First-principles data

Ga2BAs2Sb in I-4m2
functional: PBEsol
volume: 21.1 Å³/atom

potassium lead sulfate (K2Pb(SO4)2) in R-3m
functional: PBE
density: 4.10 g/cm³
energy above competing phases: -5 meV/atom
cohesive energy: 4.43 eV/atom
experimental value: density 4.33 g/cm³ (palmierite, specific gravity)

lithium sodium carbonate (NaLiCO3) in P-62m
functional: HSE06
computed band gap: 6.32 eV

indium(I) chloride (InCl), freestanding sheet
functional: PBE
lattice constant a: 4.434 Å
mean distance to the nearest neighbour: 2.852 Å
height between the outermost atoms: 3.400 Å
mean distance from Cl to its 5 nearest neighbours: 3.117 Å